Simulation summary

| compound | symmetry | functional | result |
|---|---|---|---|
| BiHfSe | C2/m | r2SCAN+rVV10 | ε″ (interband, 3 eV) 8.6; ε″ (interband, 5 eV) 8.2 |
| CuSi3P4 | Fmm2 | r2SCAN meta-GGA | ε″ (interband, 0.5 eV) 11; ε″ (interband, 0.75 eV) 7.0; ε″ (interband, 1 eV) 4.4; ε″ (interband, 1.25 eV) 3.1; ε″ (interband, 1.5 eV) 2.8; ε″ (interband, 2 eV) 2.8 |
| Mo3AuN | Pm-3m | r2SCAN meta-GGA | ε″ (interband, 3 eV) 17; ε″ (interband, 5 eV) 8.7 |
| marcasite-type chromium diantimonide | - | r2SCAN meta-GGA | ε″ (interband, 0.5 eV) 13; ε″ (interband, 0.75 eV) 17; ε″ (interband, 1 eV) 25; ε″ (interband, 1.25 eV) 23; ε″ (interband, 1.5 eV) 25; ε″ (interband, 2 eV) 26 |
| Zr6MoSb2 | P-62m | r2SCAN meta-GGA | ε″ (interband, 0.5 eV) 91; ε″ (interband, 0.75 eV) 58; ε″ (interband, 1 eV) 49; ε″ (interband, 1.25 eV) 36; ε″ (interband, 1.5 eV) 26; ε″ (interband, 2 eV) 21 |
| Zr2CrB6 | P6/mmm | r2SCAN meta-GGA | ε″ (interband, 0.5 eV) 62; ε″ (interband, 0.75 eV) 43; ε″ (interband, 1 eV) 34; ε″ (interband, 1.25 eV) 24; ε″ (interband, 1.5 eV) 19; ε″ (interband, 2 eV) 16 |
| Ag2TaSe4 | P-42m | r2SCAN+rVV10 | ε″ (interband, 0.5 eV) 6.2; ε″ (interband, 0.75 eV) 2.8; ε″ (interband, 1 eV) 1.5; ε″ (interband, 1.25 eV) 0.51; ε″ (interband, 1.5 eV) 2.5; ε″ (interband, 2 eV) 0.94 |
| Hf2Fe3Pt | P63/mmc | r2SCAN meta-GGA | ε″ (interband, 3 eV) 15; ε″ (interband, 5 eV) 8.4 |
| CaLaCuGa | F-43m | r2SCAN meta-GGA | ε″ (interband, 0.5 eV) 23; ε″ (interband, 0.75 eV) 30; ε″ (interband, 1 eV) 28; ε″ (interband, 1.25 eV) 19; ε″ (interband, 1.5 eV) 14; ε″ (interband, 2 eV) 21 |
| Ba2NiAuAs2 | P-6m2 | r2SCAN+rVV10 | ε″ (interband, 0.5 eV) 11; ε″ (interband, 0.75 eV) 16; ε″ (interband, 1 eV) 9.9; ε″ (interband, 1.25 eV) 9.6; ε″ (interband, 1.5 eV) 11; ε″ (interband, 2 eV) 7.8 |
| Ti2CuSb3 | P-4m2 | r2SCAN meta-GGA | ε″ (interband, 3 eV) 21; ε″ (interband, 5 eV) 9.6 |
| Mn4Co2GeSi | P-4m2 | r2SCAN meta-GGA | ε″ (interband, 3 eV) 21; ε″ (interband, 5 eV) 8.9 |